Calculated properties

Q: What does r²SCAN give for RbLiLu₂O₄ (Cmcm, No. 63)?
A: The average volume per atom is 13.8 Å3/atom.

Task: estimate the r²SCAN result for Pd₁₄GaSn (P4/mmm, No. 123).
Answer: calculated density 11.52 g/cc, decomposition energy (negative if stable) 19 meV atom⁻¹, cohesive energy E_c 4.22 eV/atom and electronic density of states at the Fermi level N(E_F) 0.87 per eV per atom